| Formula | Symmetry | System | Method | Remark | Result |
|---|---|---|---|---|---|
| RuFeCaGe2 | I-4m2 | - | r²SCAN | - | plasma energy ħω_p 3.51 eV; v_F,rms 4.65 ×10⁵ m/s; ρ·λ 19.7 ×10⁻¹⁶ Ω m²; ħω_p,min 3.41 eV; maximum Drude plasma frequency 3.56 eV; resistivity scaling figure of merit ρλ for the best axis 17.9 ×10⁻¹⁶ Ω m² |
| K4TlBr5 | I4/m | - | HSE | - | calculated smallest direct band-gap energy E_g,dir 4.55 eV; calculated band gap in the presence of spin-orbit coupling 4.07 eV; calculated spin-orbit-corrected direct band-gap energy 4.07 eV |
| PbSCNCl | Pnma | - | r²SCAN | - | bulk modulus K 31 GPa |
| bismuth diselenide | C2/m | p-type conduction | r2SCAN with spin–orbit coupling | The undoped crystal's own electrons and holes change the coefficient by 10 μV/K or more up to 10¹⁹ per cm³ at 600 K and up to 10²⁰ at 900 K, and the second set's often at heavier doping and lower temperature too. Those values, of which some even have their sign reversed, hang on the gap, and on giving electrons and holes the same relaxation time. r2SCAN usually makes a gap too narrow. HSE06 gives these bands a gap of 0.45 eV | thermopower at 300 K for a doping level of 1e+18 cm⁻³ 518 uV/K; thermopower at 300 K for a doping level of 1e+19 cm⁻³ 336 uV/K; thermopower at 300 K for a doping level of 1e+20 cm⁻³ 181 uV/K; thermopower at 300 K for a doping level of 1e+21 cm⁻³ 50 uV/K |